Computed values

ZnFe4Ti3 in Im-3m, #229
functional: r2SCAN
cell volume (16 atoms): 214.6 Å³

AlGa4Fe in I4/mcm, #140
functional: r2SCAN
cell volume (24 atoms): 377.5 Å³